Within r2SCAN+rVV10, AsP3 in Pm (temperature: 600 K) is found to have a median phonon group velocity (heat-carrying modes, κ_max direction) of 2.5 km/s and a τ_median of heat carriers along the axis of largest κ of 2.8 ps.